DFT results

At the PET-OMat-S (machine-learned potential) level, Cs2ZnSnI6 [P4/m] shows a unit cell volume (Z = 1) of 440.2 Å³ and a volume per atom of 44.02 Å³.

At the PBE+U level, BaSrCoNiO5 [Pmmm] shows a unit cell volume (9 atoms) of 117.4 Å³.

According to GAM, Al3CdIn4La4Mg4 [P-43m] has a unit cell volume (Z = 1) of 400.2 Å³.

According to r²SCAN, BaLiO4P [I-4] has a unit cell volume (14 atoms) of 201.5 Å³.

According to HSE06+D3, CaAgSeCl [R-3m] has a unit cell volume (hexagonal axes, Z = 6) of 593.9 Å³ and a volume per atom of 24.75 Å³.

According to LDA, Sn5SiGe6 [P3m1] has a unit cell volume (12 atoms) of 312.7 Å³.

At the LDA level, MoS3SeW [P3m1] shows a unit cell volume (6 atoms) of 106.1 Å³.

According to PBEsol, GeSiSrZn2 [Fmm2] has a unit cell volume of 382.1 Å³, a number of atoms in the cell of 20 and a volume per atom of 19.11 Å³.